Computed values

| compound | symmetry | case | theory | remark | result |
|---|---|---|---|---|---|
| CuSi2P3 | Cc | Cu on Si's site, site 4a at 0.01 0.25 0.5, in the growth that favours it most | r²SCAN with HSE06 band edges | further charges may be stable | E_f(q = 0, EF = E_VBM) 1.80 eV; E_f(q = -1, EF = E_VBM) 1.85 eV; E_f(q = -2, EF = E_VBM) 2.36 eV; E_f(q = -3, EF = E_VBM) 3.24 eV |
| brownmillerite-type Sr2In2O5 | - | chlorine-for-oxygen substitution, Wyckoff 8c, x = 0.14, y = 0.08, z = 0.44, in the chemical potential limit that most favors the defect | r²SCAN with HSE06 band edges | further charges may be stable | E_f(q = -1, EF = E_VBM) 3.89 eV |
| Cu2ZnSiTe2S2 | C2, monoclinic | vacancy on the copper sublattice, optimal growth conditions for forming the defect | r²SCAN with HSE06 band edges | - | E_f(q = 0, EF = E_VBM) 0.78 eV; E_f(q = -1, EF = E_VBM) 0.85 eV |
| CoNbO4 | C2/m | O vacancy, site 4i at 0.26 0 0.64, in equilibrium with the phases into which the crystal would decompose | r²SCAN with HSE06 band edges | further charges may be stable | E_f(q = +1, EF = E_VBM) 0.69 eV; E_f(q = 0, EF = E_VBM) 2.98 eV |
| NdCuS2 | P21/c, monoclinic | zirconium-for-neodymium substitution, optimal growth conditions for forming the defect | r²SCAN with HSE06 band edges | further charges may be stable | E_f(q = +1, EF = E_VBM) -0.20 eV; E_f(q = -1, EF = E_VBM) 3.72 eV |
| Cu2MgSiSeS3 | Cm, monoclinic | vacancy on the silicon sublattice, optimal growth conditions for forming the defect | r²SCAN with HSE06 band edges | further charges may be stable | E_f(q = +2, EF = E_VBM) 2.64 eV; E_f(q = +1, EF = E_VBM) 3.20 eV; E_f(q = -1, EF = E_VBM) 4.53 eV; E_f(q = -2, EF = E_VBM) 6.08 eV; E_f(q = -3, EF = E_VBM) 8.21 eV; E_f(q = -4, EF = E_VBM) 10.78 eV |
| lanthanum hafnium oxide pyrochlore | - | vacancy on the lanthanum sublattice, optimal growth conditions for forming the defect | r²SCAN with HSE06 band edges | - | E_f(q = +3, EF = E_VBM) 3.57 eV; E_f(q = +2, EF = E_VBM) 4.00 eV; E_f(q = +1, EF = E_VBM) 4.87 eV; E_f(q = 0, EF = E_VBM) 5.59 eV; E_f(q = -2, EF = E_VBM) 7.46 eV; E_f(q = -3, EF = E_VBM) 8.57 eV |
| ordered Mg0.125Cd0.875O | P3m1, trigonal | fluorine-for-oxygen substitution, 1b site at fractional coordinates 1/3, 2/3, 0.89, optimal growth conditions for forming this defect | r²SCAN with HSE06 band edges | further charges may be stable; Its formation energy is below zero at every Fermi level, so either the crystal takes up this defect in bulk, or a competing phase that would limit it isn't listed | E_f(q = +1, EF = E_VBM) -1.70 eV |
| α-GeSe | Pnma | O on Se's site, in the growth that favours it most | r²SCAN+rVV10 with HSE06 band edges | - | E_f(q = 0, EF = E_VBM) 1.14 eV; E_f(q = -1, EF = E_VBM) 2.55 eV; E_f(q = -2, EF = E_VBM) 3.60 eV |
| antipolar orthorhombic zirconium oxide | - | fluorine-for-oxygen substitution, Wyckoff 8c, x = 0.13, y = 0.71, z = 0.37, in the chemical potential limit that most favors the defect | r²SCAN with HSE06 band edges | further charges may be stable | E_f(q = +1, EF = E_VBM) -4.41 eV |
| ordered Hg0.5Zn0.5Se | Pna21, orthorhombic | lithium-for-mercury substitution, optimal growth conditions for forming the defect | r²SCAN+rVV10 with HSE06 band edges | - | E_f(q = +1, EF = E_VBM) 1.04 eV; E_f(q = 0, EF = E_VBM) 0.67 eV; E_f(q = -1, EF = E_VBM) 0.72 eV |
| Ge7Si9 | Pm | P on Ge's site, site 1b at 0.38 0.5 1.0, in the growth that favours it most | r²SCAN with HSE06 band edges | further charges may be stable | E_f(q = +1, EF = E_VBM) 0.03 eV; E_f(q = 0, EF = E_VBM) 0.99 eV |
| ordered Cd0.8Zn0.2Te | R3m, rhombohedral | aluminum-for-zinc substitution, optimal growth conditions for forming the defect | r²SCAN+rVV10 with HSE06 band edges | - | E_f(q = +1, EF = E_VBM) -0.81 eV; E_f(q = 0, EF = E_VBM) 0.75 eV; E_f(q = -1, EF = E_VBM) 3.00 eV |
| SrMg2N2 | P-3m1, trigonal | lithium-for-strontium substitution, optimal growth conditions for forming the defect | r²SCAN with HSE06 band edges | further charges may be stable | E_f(q = 0, EF = E_VBM) 2.48 eV; E_f(q = -1, EF = E_VBM) 2.79 eV |
| K2Ge(IO3)6 | R-3, rhombohedral | promethium-for-potassium substitution, atomic chemical potentials pinned by the products of host decomposition | r²SCAN with HSE06 band edges | further charges may be stable | E_f(q = +2, EF = E_VBM) -2.02 eV; E_f(q = +1, EF = E_VBM) 1.46 eV; E_f(q = 0, EF = E_VBM) 4.08 eV |
| Zn3TeSe2 | Cc, monoclinic | tellurium antisite on the zinc site, lattice site 4a (0.03 0.41 0.02), growth environment most favourable for its incorporation | r²SCAN+rVV10 with HSE06 band edges | - | E_f(q = +2, EF = E_VBM) 1.17 eV; E_f(q = +1, EF = E_VBM) 1.49 eV; E_f(q = 0, EF = E_VBM) 2.44 eV; E_f(q = -1, EF = E_VBM) 3.95 eV; E_f(q = -2, EF = E_VBM) 5.87 eV |
| C20H10BF2N3S4 | P-1, triclinic | vacancy on the carbon sublattice, 2i site at (0.26, 0.98, 0.23), in equilibrium with the host's decomposition products | r²SCAN+rVV10 with HSE06 band edges | - | E_f(q = 0, EF = E_VBM) 0.52 eV |
| calcium selenogallate (CaGa2Se4) | Fddd, orthorhombic | gallium antisite on the selenium site, Wyck. 32h, x/a = 0.0, y/b = 0.09, z/c = 0.25, allowed chemical potentials that minimize the defect's E_f | r²SCAN with HSE06 band edges | further charges may be stable | E_f(q = +3, EF = E_VBM) 0.48 eV; E_f(q = +2, EF = E_VBM) 0.83 eV; E_f(q = +1, EF = E_VBM) 2.00 eV; E_f(q = 0, EF = E_VBM) 3.75 eV; E_f(q = -1, EF = E_VBM) 5.33 eV; E_f(q = -2, EF = E_VBM) 7.50 eV |
| NaI3O8 | P-4 | interstitial Li, in equilibrium with the phases into which the crystal would decompose | r²SCAN with HSE06 band edges | further charges may be stable | E_f(q = +1, EF = E_VBM) -1.05 eV |
| Li2PtH6 | Fm-3m | interstitial Pt, in equilibrium with the phases into which the crystal would decompose | r²SCAN with HSE06 band edges | further charges may be stable | E_f(q = -2, EF = E_VBM) 9.01 eV |
| α-copper gallium oxide | - | nitrogen-for-oxygen substitution, optimal growth conditions for forming the defect | r²SCAN with HSE06 band edges | - | E_f(q = 0, EF = E_VBM) 4.04 eV; E_f(q = -1, EF = E_VBM) 4.24 eV |
| ScGeSbO6 | P42nm, tetragonal | arsenic-for-germanium substitution, optimal growth conditions for forming the defect | r²SCAN with HSE06 band edges | - | E_f(q = +1, EF = E_VBM) -1.80 eV; E_f(q = -1, EF = E_VBM) 4.44 eV |
| MgSnP2 | I-42d | Co on Sn's site, in the growth that favours it most | r²SCAN with HSE06 band edges | - | E_f(q = +2, EF = E_VBM) 3.07 eV; E_f(q = +1, EF = E_VBM) 2.82 eV; E_f(q = 0, EF = E_VBM) 3.33 eV; E_f(q = -1, EF = E_VBM) 4.21 eV; E_f(q = -2, EF = E_VBM) 5.47 eV; E_f(q = -3, EF = E_VBM) 8.24 eV |
| ordered Mg0.5Zn0.5Se | I-42d, tetragonal | selenium self-interstitial, optimal growth conditions for forming the defect | r²SCAN+rVV10 with HSE06 band edges | - | E_f(q = +2, EF = E_VBM) 1.04 eV; E_f(q = +1, EF = E_VBM) 1.32 eV; E_f(q = 0, EF = E_VBM) 1.65 eV; E_f(q = -1, EF = E_VBM) 4.60 eV; E_f(q = -2, EF = E_VBM) 7.86 eV |